r²SCAN+rVV10 run on Pm-3m ThTe(110) on P-1 Mg2V2O7(001) (remark: this method failed a lab check: work of separation) finished: work of separation = 1.98 J m-2
r²SCAN+rVV10 run on Pbcn dimolybdenum carbide (010) deposited on R-3 magnesium titanate (10-14) (remark: this method failed a lab check: work of separation) finished: work of separation = 1.75 J m-2
r²SCAN+rVV10 run on P63/mmc Co(10-11) on P-3m1 MgBe2N2(10-11) (remark: this method failed a lab check: work of separation) finished: work of separation = 1.75 J m-2
r²SCAN+rVV10 run on P6_3/mcm Nb5N6(0001) deposited on P6_3/mmc tungsten diselenide (0001) (remark: this method failed a lab check: work of separation) finished: work of separation = 1.18 J m-2
r²SCAN+rVV10 run on Fm-3m Al(100) on R-3m LiCoO2(10-14), fit 2 (remark: this method failed a lab check: work of separation) finished: work of separation = 2.58 J m-2
r²SCAN+rVV10 run on P42/mnm IrO2(110) on Pm-3m TmMg(110) finished: work of separation = 5.96 J m-2, shortest interatomic distance across the interface = 1.96 Å, ΔΦ (IrO2 relative to TmMg) = 2.16 eV
r²SCAN+rVV10 run on P4/nmm TmOI(001) on C2/m Ga2O3(100) finished: work of separation = 0.284 J m-2, shortest interatomic distance across the interface = 3.43 Å, dipole-induced potential shift at the interface = -0.145 eV
r²SCAN+rVV10 run on Pm-3m SrHg(110) deposited on Pm-3m niobium monoxide (100) finished: work of separation = 1.97 J m-2, shortest interatomic distance across the interface = 2.54 Å, ΔΦ (SrHg relative to NbO) = -0.00949 eV
r²SCAN+rVV10 run on Fm-3m Xe(111) on R-3m Sb2Te3(0001) finished: work of separation = 0.174 J m-2, shortest interatomic distance across the interface = 4.36 Å, dipole-induced potential shift at the interface = -0.138 eV
r²SCAN+rVV10 run on I4/mcm dicobalt boride (110) deposited on P4/nbm BaAl2Te4(100) (remark: this method failed a lab check: work of separation) finished: work of separation = 2.02 J m-2
r²SCAN+rVV10 run on C2/c neodymium niobate (22-1) deposited on Pmn2_1 Cu2CdSiSe4(010) finished: work of separation = 0.665 J m-2, shortest interatomic distance across the interface = 2.02 Å, dipole-induced potential shift at the interface = -0.0247 eV
r²SCAN+rVV10 run on ZrO2-terminated barium zirconate (001) covered by osmium(0001) (remark: this method failed a lab check: a work of adhesion's change between two substrates) finished: work of separation = 1.27 J m-2, effective work of adhesion min(W_sep, 2γ_metal) = 1.27 J m-2, Young's contact angle = 131 deg
r²SCAN+rVV10 run on P-4m2 CdZnTe2(100) [zincblende (110)] deposited on R-3m thallium bismuth telluride (10-14) finished: work of separation = 0.47 J m-2, shortest interatomic distance across the interface = 2.91 Å, dipole-induced potential shift at the interface = 0.49 eV
r²SCAN+rVV10 run on Nb-terminated Nb2AlC(0001) covered by silver(001) finished: work of separation = 3.42 J m-2, effective work of adhesion min(W_sep, 2γ_metal) = 2.59 J m-2, Young's contact angle = 0 deg, separation between the metal and substrate slabs = 2.38 Å
r²SCAN+rVV10 run on P-6m2 tungsten mononitride (0001) deposited on C2/c zirconium molybdate (20-1) (remark: this method failed a lab check: work of separation) finished: work of separation = 3.18 J m-2
r²SCAN+rVV10 run on Fm-3m lanthanum bismuthide (100) deposited on Pm-3m iron rhodium (100) finished: work of separation = 2.40 J m-2, shortest interatomic distance across the interface = 2.51 Å, ΔΦ (LaBi relative to FeRh) = -0.502 eV
r²SCAN+rVV10 run on P6_3/mmc vanadium aluminum carbide (0001) deposited on Fm-3m copper(111) finished: work of separation = 4.24 J m-2, shortest interatomic distance across the interface = 2.43 Å, ΔΦ (V2AlC relative to Cu) = -0.06 eV
r²SCAN+rVV10 run on Pm-3m FeNi3(111) on P6222 NbGe2(0001) finished: work of separation = 3.94 J m-2, shortest interatomic distance across the interface = 2.39 Å, ΔΦ (FeNi3 relative to NbGe2) = 0.853 eV
r²SCAN+rVV10 run on P6_3mc zinc oxide (0001)A deposited on Fd-3m silicon(111), coincidence cell 2 finished: work of separation = 2.52 J m-2, shortest interatomic distance across the interface = 1.62 Å, dipole-induced energy shift at the interface = 0.85 eV
r²SCAN+rVV10 run on P63/mmc Hf(0001) on Pnma LaYO3(100) (remark: this method failed a lab check: work of separation) finished: work of separation = 2.11 J m-2
r²SCAN+rVV10 run on I4/mmm Na2HgO2(001) deposited on P-3m1 lanthanum oxide (0001) finished: work of separation = 0.633 J m-2, shortest interatomic distance across the interface = 2.28 Å, dipole-induced potential shift at the interface = -1.30 eV
r²SCAN+rVV10 run on P6_3/mmc PtSn(10-10) deposited on P6_3/mmc gallium selenide (0001) (remark: this method failed a lab check: work of separation) finished: work of separation = 0.29 J m-2
r²SCAN+rVV10 run on F-43m gallium antimonide (110) deposited on Pbcn aluminum tantalate (010) finished: work of separation = 0.382 J m-2, shortest interatomic distance across the interface = 1.98 Å, dipole-induced potential shift at the interface = 0.233 eV
r²SCAN+rVV10 run on C2/m Ni3Sn4(001) deposited on Fm-3m silver chloride (100) (remark: this method failed a lab check: work of separation) finished: work of separation = 0.96 J m-2